r2SCAN+rVV10 run on Te in Cmmm (remark: elastically unstable) finished: stiffness matrix element C11 = 24.9 GPa, stiffness matrix element C12 = 21.4 GPa, stiffness matrix element C13 = 16.6 GPa, stiffness matrix element C22 = 79.0 GPa, stiffness matrix element C23 = 5.5 GPa, stiffness matrix element C33 = 125 GPa